Simulation summary

Crystal & Symmetry & Case & Functional & Remark & Result \\
\hline
monoclinic Ba2 K2 O3 & C2/m, monoclinic & - & r2SCAN+rVV10 & - & distance to the next valence band 0.00 eV \\
cubic Mg1 Pt1 Te1 & F$\bar{4}$3m, cubic & - & r2SCAN & - & calculated band gap 0.0 eV \\
trigonal Pt1 S4 Se2 V2 & P3m1, trigonal & - & rVV10 & - & density of states within about 0.2 eV of the Fermi level 0.480 states/eV per atom; spin polarisation near the Fermi level 78.95 %; largest spin moment on one atom 1.164 μB \\
hexagonal B5 Ca3 La3 O15 & P6$_3$mc, hexagonal & - & r2SCAN & - & powder d 0.69 pm/V; largest d with pump and harmonic polarised alike 1.64 pm/V; Miller ratio 0.049 pm/V \\
rhombohedral Li1 O2 Sc1 & R$\bar{3}$m, rhombohedral & - & B3LYP & - & calculated band gap 5.8 eV \\
GaAsO4 & I41md & - & r2SCAN & - & mean on site force constant (Ga) 317 N/m; mean on site force constant (As) 508 N/m; mean on site force constant (O) 284 N/m \\
cubic Ba4 Cl1 O18 Os6 & I23, cubic & - & r2SCAN & - & states at the Fermi level per eV per atom of its element (Ba 5d) 0.033; states at the Fermi level per eV per atom of its element (Os 5d) 0.55; states at the Fermi level per eV per atom of its element (O 2p) 0.12; states at the Fermi level per eV per atom of its element (Cl 3p) 0.003 \\
AgCrGeSe3 & Cmcm & - & HSE06 & - & calculated least direct gap 1.57 eV \\
tetragonal Ba1 Ca1 Sr14 & P4/mmm, tetragonal & - & r2SCAN & - & mean Bader basin volume (Ba) 52.5 Å³; mean Bader basin volume (Sr) 53.7 Å³; mean Bader basin volume (Ca) 82.7 Å³ \\
AgGaOS & P21/c & holes & HSE06 + SOC & - & Seebeck coefficient at 900 K (doping 1e+18 per cm³) 804 μV/K; Seebeck coefficient at 900 K (doping 1e+19 per cm³) 605 μV/K; Seebeck coefficient at 900 K (doping 1e+20 per cm³) 407 μV/K; Seebeck coefficient at 900 K (doping 1e+21 per cm³) 208 μV/K \\
orthorhombic S1 Sn1 & Cmcm, orthorhombic & - & r2SCAN+rVV10 & - & exfoliation energy 30.6 meV/Å²; exfoliation energy 126 meV/atom; layer ionisation energy 4.76 eV \\
double perovskite Ba$_2$InTaO$_6$ & - & electron self-trapping & r2SCAN & - & trapping energy 0.62 eV; level below conduction band 1.58 eV; distortion energy 0.96 eV \\
tetragonal Ge2 Ni1 Pd1 Y1 & I$\bar{4}$m2, tetragonal & - & r2SCAN & - & wavelength (dip in reflectance) 570 nm; reflectance (dip in reflectance) 39 % \\
RbNa2Ag3Sb2 & R-3m & - & HSE06 & - & calculated band gap 1.0 eV \\
tetragonal Ga3 Pd4 Y2 Zn1 & P$\bar{4}$m2, tetragonal & - & r2SCAN & - & states at the Fermi level per eV per atom of its element (Y 4d) 0.82; states at the Fermi level per eV per atom of its element (Pd 4d) 0.22; states at the Fermi level per eV per atom of its element (Zn 3d) 0.012; states at the Fermi level per eV per atom of its element (Ga 4s) 0.042; states at the Fermi level per eV per atom of its element (Ga 4p) 0.55 \\
L-SbOF & - & point defect $\mathrm{Sn_{Sb}}$ & HSE06 & further charges may be stable & transition level above valence band (+1/-1) 1.28 eV; transition level below conduction band (+1/-1) 2.91 eV \\
orthorhombic Ni$_2$Si(001) on MAX-phase V$_2$GaC(0001), coincidence cell 2 & - & - & r2SCAN+rVV10 & - & work of separation 4.69 J/m²; shortest distance across 2.20 Å; contact potential -0.0555 eV \\
trigonal F6 Hg3 S2 Si1 & P$\bar{3}$m1, trigonal & - & r2SCAN+rVV10 & - & mean Bader charge (Hg) 0.78 e; mean Bader charge (Si) 3.41 e; mean Bader charge (S) -0.28 e; mean Bader charge (F) -0.86 e \\
monoclinic Ag2 Ca6 S1 & P2$_1$/c, monoclinic & - & r2SCAN & - & formation energy -0.6 eV per atom \\
ferroelectric orthorhombic HfO$_2$ & - & $\mathrm{Sc_{Hf}}$-$\mathrm{Ti_{Hf}}$ pair & PBE0 & some electrons of Sc_Hf–Ti_Hf(-6) may be the host's own; Sc_Hf–Ti_Hf(-6) may not be converged & transition level above valence band (-3/-6) 6.42 eV \\
tetragonal Ba1 Ga1 Mg1 Pt2 & I$\bar{4}$m2, tetragonal & - & r2SCAN & - & electrons per atom (filled shells, Ba 5p) 6.0; band centre from the Fermi level (filled shells, Ba 5p) -13.40 eV; electrons per atom (filled shells, Pt 5d) 9.3; band centre from the Fermi level (filled shells, Pt 5d) -3.24 eV; electrons per atom (filled shells, Ga 4s) 1.5; band centre from the Fermi level (filled shells, Ga 4s) -6.45 eV \\
Sr4MnSn3O12 & Im-3m & - & r2SCAN+U & - & density 6.20 g/cm³ \\
Rb2PbRh3F12 & R-3m & - & r2SCAN & - & magnetic moment 0.1 μB per atom \\
cubic Ag3 F24 Sb4 & I$\bar{4}$3d, cubic & - & r2SCAN & - & electrons per atom (filled shells, F 2p) 5.6; band centre from the Fermi level (filled shells, F 2p) -3.74 eV \\
trigonal C8 Mo2 Ti3 Zr3 & P3m1, trigonal & - & r2SCAN & - & lowest optical phonon at the zone centre (negative if imaginary) 37.35 cm⁻¹ \\
SrNb2O4 & Pbcm & - & r2SCAN & - & rms displacement at 298 K (O, a) 0.066 Å; rms displacement at 298 K (O, b) 0.067 Å; rms displacement at 298 K (O, c) 0.068 Å \\
CaLaIr4As4 & P4/mmm & - & PET-MAD-S 1.6 (machine-learned potential) & without LO-TO splitting & highest zone-center phonon 256 cm⁻¹ \\
a-Si$_2$N$_2$O & - & point defect $\mathrm{N_{O}}$, mean of the individual site values & HSE06 & this method missed its lab check in oxides; a learned potential made the glass; only 1 of 6 sites gave a value & vertical level above valence band (charge +1 to 0) 4.30 eV; vertical level below conduction band (charge +1 to 0) 0.41 eV \\
triclinic C$_{26}$H$_{18}$N$_4$ & P$\bar{1}$, triclinic & - & r2SCAN+rVV10 & - & shear modulus 5.8 GPa; Young's modulus 15.0 GPa; Poisson ratio 0.29; density 1.39 g/cm³; hydrostatic bulk modulus 11.7 GPa; universal anisotropy index 2.8 \\
triclinic Ga1 In1 S2 Se2 Zn1 & P1, triclinic & - & r2SCAN & signs depend on the cell's orientation & piezoelectric stress coefficient (e11) -0.04 C/m²; piezoelectric stress coefficient (e12) -0.02 C/m²; piezoelectric stress coefficient (e13) -0.04 C/m²; piezoelectric stress coefficient (e14) 0.14 C/m²; piezoelectric stress coefficient (e15) -0.08 C/m²; piezoelectric stress coefficient (e16) 0.01 C/m² \\
tetragonal Mn1 Ni4 Sb4 Ti2 & I$\bar{4}$2m, tetragonal & - & r2SCANh & the magnetic order is undecided & magnetic moment 0.3 μB per atom \\
monoclinic Al6 Y2 Zn1 & C2/m, monoclinic & - & r2SCAN & - & electron-phonon coupling constant λ 0.233; electrons' mean free path at 300 K 13.85 nm \\